Simulation summary

* TlGeSbBr6 (space group #149): PET-OMat-S (machine-learned potential) (remark: without LO-TO splitting) top optical phonon 171 cm⁻¹
* La3Mg4Sn4 (space group #71): r2SCAN volume 27.7 Å³ per atom
* (010)-oriented Rb2Se3 surface (space group #36), top layer Rb, then Rb and 2 Se, from the bulk band edges: HSE06 surface ionization energy 3.69 eV
* LiTl2IrCl6 (space group #164): r2SCAN+rVV10 energy above hull 0.0 meV/atom, cohesive energy 3.43 eV/atom, density 5.72 g/cm³, formation energy with spin-orbit coupling -1.218 eV/atom
* Sc4Au2TlCd (space group #123), 1 + 1 superlattice: AM05 (remark: doubtful: it includes the strain energy of another functional's geometry) energy of formation -0.57 eV per atom
* Pt2SnS6 (space group #12), hydrogen interstitial, in the growth that favours it most: r2SCAN+rVV10 with HSE06 band edges formation energy with Fermi level at valence band top (charge +1) 0.19 eV, formation energy with Fermi level at valence band top (charge 0) 1.43 eV, formation energy with Fermi level at valence band top (charge -1) 2.77 eV
* Na2ZnS2 (space group #72): r2SCAN highest phonon frequency 335 cm-1, highest longitudinal phonon frequency at gamma 333 cm-1, mean phonon frequency 172 cm-1, Debye temperature of the mean phonon frequency 329 K, widest phonon gap 0 cm-1, zero point energy 31.9 meV/atom
* Y2CoRhB2N2 (space group #115): r2SCAN colour CIELAB (L*) 68, colour CIELAB (a*) 5, colour CIELAB (b*) 2, colour CIELAB (C*) 6
* Ba3BPS7 (space group #62): r2SCAN+rVV10 mean Bader basin volume (Ba) 26.5 Å³, mean Bader basin volume (B) 4.7 Å³, mean Bader basin volume (P) 9.8 Å³, mean Bader basin volume (S) 30.4 Å³
* Ni8SnAs2 (space group P-1), (001) surface, 12.0 Å film: HSE12s work function 4.97 eV
* TiNbC (space group #8): PBEsol volume 13.2 Å³ per atom
* Al3BS6 (space group P21/c): time-dependent r2SCAN main peak of electron energy loss by TDDFT 18.8 eV
* GdCuW2O8 (space group #2): r2SCAN field gradient Vzz (Gd) -7.55 ×10²¹ V/m², field gradient's asymmetry (Gd) 0.56, quadrupole coupling size (Gd) 232 MHz, highest NQR line (Gd) 122 MHz, field gradient Vzz (Cu) 7.20 ×10²¹ V/m², field gradient's asymmetry (Cu) 0.90
* cubic AlAs (110)/orthorhombic Bi2GeO5 (100) heterojunction: r2SCAN+rVV10 with HSE06 band edges valence offset (film less substrate) 2.55 eV
* Ti8MoGa2 (space group Immm): r2SCAN largest spin moment within a sphere 0.97 μB
* MgB (space group #166): r2SCAN phonon energy below which half of the resistivity at 77 K lies 26 meV
* Y4CN (space group #74): r2SCAN bulk modulus 79 GPa
* C5FeO5 (space group #15), at 8 GPa: HSE06+BSE energy of the lowest bright exciton 2.954 eV, refractive index at 589 nm with excitons 2.042
* FeAs4 (space group #12), mobile holes (h⁺): r2SCAN + SOC (remark: The undoped crystal's own electrons and holes change the coefficient by 10 μV/K or more up to 10¹⁸ per cm³ at 300 K, up to 10¹⁹ at 600 K and up to 10²⁰ at 900 K, and the second set's often at heavier doping and lower temperature too. Those values hang on the gap, and on giving electrons and holes the same relaxation time. r2SCAN usually makes a gap too narrow. HSE06 gives these bands a gap of 0.66 eV) Seebeck coefficient at 900 K (doping 1e+18 per cm³) 44 μV/K, Seebeck coefficient at 900 K (doping 1e+19 per cm³) 90 μV/K, Seebeck coefficient at 900 K (doping 1e+20 per cm³) 188 μV/K, Seebeck coefficient at 900 K (doping 1e+21 per cm³) 101 μV/K
* α-KNO3, mobile holes (h⁺): HSE06 + SOC (remark: The holes are so heavy that they may hop rather than move in bands, which the calculation assumes) highest power factor over relaxation time (300 K) 13 ×10¹⁰ W/(m K² s), highest power factor over relaxation time (900 K) 14 ×10¹⁰ W/(m K² s)
* NiSnF4 (space group #2): r2SCAN+U net moment 0.00 μB per atom
* ordered Ta1.5Nb0.5HfC3 (space group #156): PBEsol energy of formation -0.81 eV per atom
* RbBiF4 (space group #40): HSE06 computed least direct gap 6.31 eV
* HfAlS2 (space group R-3m): MACE-MPA-0 (machine-learned potential) lowest optical phonon at the zone centre (negative if imaginary) 57.64 cm⁻¹
* Sc3Zr3MnSb2 (space group #189), substitutional rhenium impurity at the manganese site, 25% Re: PBEsol density of states within about 0.4 eV of the Fermi level 1.096 states/eV per atom, spin polarisation near the Fermi level 0.63 %, net spin moment of the cell 1.577 μB, largest spin moment on one atom 0.548 μB
* Ba2ZrRuO6 (space group #225), dilute substitutional boron impurity at the oxygen site: r2SCAN (remark: with a chemical potential of -2.23 eV for the replaced atom) heat of solution from its element 3.82 eV
* C9H16O5 (space group P21): r2SCAN+rVV10 mean Bader charge (C) 0.43 e, mean Bader charge (H) 0.11 e, mean Bader charge (O) -1.14 e
* AmOBr (space group P4/nmm): r2SCAN+rVV10 vibrational free energy (50 K) 35 meV/atom, vibrational free energy (100 K) 30 meV/atom, vibrational free energy (200 K) 9 meV/atom, vibrational free energy (298 K) -22 meV/atom, vibrational free energy (600 K) -159 meV/atom, vibrational free energy (1000 K) -400 meV/atom
* Ag3CuIn4Te8 (space group #81): r2SCAN+rVV10 mean electron mass 0.07 electron masses
* Ta2CAs (space group #160): r2SCAN states at the Fermi level per eV per atom of its element (Ta 5d) 0.65, states at the Fermi level per eV per atom of its element (C 2p) 0.10, states at the Fermi level per eV per atom of its element (As 4s) 0.026, states at the Fermi level per eV per atom of its element (As 4p) 0.16
* ordered Sr2NBr0.8Cl0.2 (space group #166): r2SCAN electron density of states mass 1.3 m_e, effective density of conduction states at 300 K 3.8e+19 per cm³, distance to the next conduction band 0.03 eV, hole mass 15 m_e, hole density of states mass 29 m_e, effective density of valence states at 300 K 4e+21 per cm³
* InTe (space group #194): r2SCAN+rVV10 and r2SCAN electron Frohlich coupling 0.322, electron polaron binding 6.6 meV, electron polaron mass 0.29 m_e, hole Frohlich coupling 0.379, hole polaron binding 7.8 meV, hole polaron mass 0.23 m_e